* C12H12N10NiO4S2 (space group P-1): r2SCAN+rVV10 electric field gradient (EFG) V_zz at nickel nuclei -2.82 ×10²¹ V/m², Ni-site field-gradient asymmetry parameter 0.67, size of the Ni NMR quadrupolar coupling C_Q 11.1 MHz, highest Ni NQR frequency 5.93 MHz, electric field gradient (EFG) V_zz at sulfur nuclei 21.4 ×10²¹ V/m², S-site field-gradient asymmetry parameter 0.05
* NbV6Mo (space group Amm2): r²SCAN electric field gradient (EFG) V_zz at niobium nuclei 3.12 ×10²¹ V/m², Nb-site field-gradient asymmetry parameter 0.43, size of the Nb NMR quadrupolar coupling C_Q 24.2 MHz, highest Nb NQR frequency 3.97 MHz, electric field gradient (EFG) V_zz at molybdenum nuclei -1.24 ×10²¹ V/m², Mo-site field-gradient asymmetry parameter 0.27
* Rb2AcReN4 (space group Pmn2_1): r²SCAN electric field gradient (EFG) V_zz at rhenium nuclei 14.3 ×10²¹ V/m², Re-site field-gradient asymmetry parameter 0.81, size of the Re NMR quadrupolar coupling C_Q 670 MHz, highest Re NQR frequency 183 MHz
* Ba2Au4Ge3As (space group P-4m2): r²SCAN electric field gradient (EFG) V_zz at barium nuclei -1.22 ×10²¹ V/m², Ba-site field-gradient asymmetry parameter 0.73, size of the Ba NMR quadrupolar coupling C_Q 6.97 MHz, highest Ba NQR frequency 3.78 MHz, electric field gradient (EFG) V_zz at arsenic nuclei -10.3 ×10²¹ V/m², As-site field-gradient asymmetry parameter 0.00
* Ti8PdSn2 (space group C2/m): r²SCAN electric field gradient (EFG) V_zz at palladium nuclei 12.6 ×10²¹ V/m², Pd-site field-gradient asymmetry parameter 0.65, size of the Pd NMR quadrupolar coupling C_Q 200 MHz, highest Pd NQR frequency 56.2 MHz, electric field gradient (EFG) V_zz at tin nuclei -2.60 ×10²¹ V/m², Sn-site field-gradient asymmetry parameter 0.97
* Zr3Te (space group P4/mmm): r²SCAN electric field gradient (EFG) V_zz at tellurium nuclei 12.3 ×10²¹ V/m², Te-site field-gradient asymmetry parameter 0.00
* AgGa3Al (space group Pmma): r²SCAN electric field gradient (EFG) V_zz at silver nuclei 6.15 ×10²¹ V/m², Ag-site field-gradient asymmetry parameter 0.31, electric field gradient (EFG) V_zz at aluminum nuclei 1.84 ×10²¹ V/m², Al-site field-gradient asymmetry parameter 0.43, size of the Al NMR quadrupolar coupling C_Q 6.54 MHz, highest Al NQR frequency 1.90 MHz
* YPd6In (space group P4/mmm): r²SCAN electric field gradient (EFG) V_zz at yttrium nuclei -0.24 ×10²¹ V/m², Y-site field-gradient asymmetry parameter 0.00, electric field gradient (EFG) V_zz at indium nuclei -1.36 ×10²¹ V/m², In-site field-gradient asymmetry parameter 0.00, size of the In NMR quadrupolar coupling C_Q 25.4 MHz, highest In NQR frequency 4.23 MHz
* NaBi(SeO4)2 (space group C2/m): r²SCAN electric field gradient (EFG) V_zz at sodium nuclei -1.03 ×10²¹ V/m², Na-site field-gradient asymmetry parameter 0.37, size of the Na NMR quadrupolar coupling C_Q 2.59 MHz, highest Na NQR frequency 1.32 MHz, electric field gradient (EFG) V_zz at bismuth nuclei 4.82 ×10²¹ V/m², Bi-site field-gradient asymmetry parameter 0.79
* Rh4Pt4Sn (space group I4/mmm): r²SCAN electric field gradient (EFG) V_zz at tin nuclei -1.78 ×10²¹ V/m², Sn-site field-gradient asymmetry parameter 0.00
* LaRhPdIn (space group P-3m1): r²SCAN electric field gradient (EFG) V_zz at lanthanum nuclei -8.39 ×10²¹ V/m², La-site field-gradient asymmetry parameter 0.00, size of the La NMR quadrupolar coupling C_Q 41.8 MHz, highest La NQR frequency 8.96 MHz, electric field gradient (EFG) V_zz at rhodium nuclei 4.32 ×10²¹ V/m², Rh-site field-gradient asymmetry parameter 0.00
* Fr2KAmCl6 (space group Fm-3m): r2SCAN+rVV10 electric field gradient (EFG) V_zz at chlorine nuclei 1.98 ×10²¹ V/m², Cl-site field-gradient asymmetry parameter 0.27, size of the Cl NMR quadrupolar coupling C_Q 3.90 MHz, highest Cl NQR frequency 1.97 MHz
* BaMgGa2Si (space group Imm2): r²SCAN electric field gradient (EFG) V_zz at barium nuclei 7.77 ×10²¹ V/m², Ba-site field-gradient asymmetry parameter 0.28, size of the Ba NMR quadrupolar coupling C_Q 44.3 MHz, highest Ba NQR frequency 22.4 MHz, electric field gradient (EFG) V_zz at magnesium nuclei -0.98 ×10²¹ V/m², Mg-site field-gradient asymmetry parameter 0.17
* SrV4O10 (space group Cm): r2SCAN+U electric field gradient (EFG) V_zz at strontium nuclei -4.95 ×10²¹ V/m², Sr-site field-gradient asymmetry parameter 0.50, size of the Sr NMR quadrupolar coupling C_Q 36.5 MHz, highest Sr NQR frequency 5.96 MHz
* Pb4MnSb6S14 (space group P21/c): r²SCAN electric field gradient (EFG) V_zz at manganese nuclei -6.24 ×10²¹ V/m², Mn-site field-gradient asymmetry parameter 0.47, size of the Mn NMR quadrupolar coupling C_Q 49.8 MHz, highest Mn NQR frequency 14.4 MHz
* Fr2CuCrSe4 (space group Fddd): r2SCAN+rVV10 electric field gradient (EFG) V_zz at chromium nuclei -0.61 ×10²¹ V/m², Cr-site field-gradient asymmetry parameter 0.46, size of the Cr NMR quadrupolar coupling C_Q 2.21 MHz, highest Cr NQR frequency 1.14 MHz, electric field gradient (EFG) V_zz at selenium nuclei -10.6 ×10²¹ V/m², Se-site field-gradient asymmetry parameter 0.31
* KAmBr3 (space group Cmcm): r2SCAN+rVV10 electric field gradient (EFG) V_zz at potassium nuclei 0.53 ×10²¹ V/m², K-site field-gradient asymmetry parameter 0.65, size of the K NMR quadrupolar coupling C_Q 0.771 MHz, highest K NQR frequency 0.412 MHz
* PdAu6Sn (space group Amm2): r²SCAN electric field gradient (EFG) V_zz at palladium nuclei 4.99 ×10²¹ V/m², Pd-site field-gradient asymmetry parameter 0.02, size of the Pd NMR quadrupolar coupling C_Q 79.6 MHz, highest Pd NQR frequency 23.9 MHz, electric field gradient (EFG) V_zz at tin nuclei -8.96 ×10²¹ V/m², Sn-site field-gradient asymmetry parameter 0.47
* Ti4CoGa3 (space group P4/mmm): r²SCAN electric field gradient (EFG) V_zz at cobalt nuclei 0.58 ×10²¹ V/m², Co-site field-gradient asymmetry parameter 0.00, size of the Co NMR quadrupolar coupling C_Q 5.90 MHz, highest Co NQR frequency 1.26 MHz
* CaScPd2Ga2 (space group P-3m1): r²SCAN electric field gradient (EFG) V_zz at calcium nuclei -1.99 ×10²¹ V/m², Ca-site field-gradient asymmetry parameter 0.00, size of the Ca NMR quadrupolar coupling C_Q 1.97 MHz, highest Ca NQR frequency 0.422 MHz, electric field gradient (EFG) V_zz at scandium nuclei 0.36 ×10²¹ V/m², Sc-site field-gradient asymmetry parameter 0.00
* Li2MnZr6Cl15 (space group I4/mmm): r²SCAN electric field gradient (EFG) V_zz at lithium nuclei -0.065 ×10²¹ V/m², Li-site field-gradient asymmetry parameter 0.00, size of the Li NMR quadrupolar coupling C_Q 0.063 MHz, highest Li NQR frequency 0.031 MHz, electric field gradient (EFG) V_zz at manganese nuclei -0.125 ×10²¹ V/m², Mn-site field-gradient asymmetry parameter 0.00
* C26H18Br2Cl2CuN4O6S2 (space group P-1): r2SCAN+rVV10 electric field gradient (EFG) V_zz at copper nuclei 4.14 ×10²¹ V/m², Cu-site field-gradient asymmetry parameter 0.77, size of the Cu NMR quadrupolar coupling C_Q 22.0 MHz, highest Cu NQR frequency 12.1 MHz, electric field gradient (EFG) V_zz at sulfur nuclei 4.63 ×10²¹ V/m², S-site field-gradient asymmetry parameter 0.11
* CrGeON (space group P4/mmm): r²SCAN electric field gradient (EFG) V_zz at nitrogen nuclei -3.27 ×10²¹ V/m², N-site field-gradient asymmetry parameter 0.00, size of the N NMR quadrupolar coupling C_Q 1.62 MHz, highest N NQR frequency 1.21 MHz
* BaSrZnS3 (space group Pnma): r2SCAN+rVV10 electric field gradient (EFG) V_zz at barium nuclei 3.11 ×10²¹ V/m², Ba-site field-gradient asymmetry parameter 0.84, size of the Ba NMR quadrupolar coupling C_Q 17.7 MHz, highest Ba NQR frequency 9.84 MHz, electric field gradient (EFG) V_zz at strontium nuclei 3.72 ×10²¹ V/m², Sr-site field-gradient asymmetry parameter 0.73